According to r2SCAN with the gap of G0W0@r2SCAN, with independent particles, Bi4Ta2O11 in P-1 (gap: G0W0, wavelength: 532, pitch: 239, height: 266) has a refractive index n of the film at 532 nm of 2.38 and a film extinction coefficient at 532 nm of 0.00.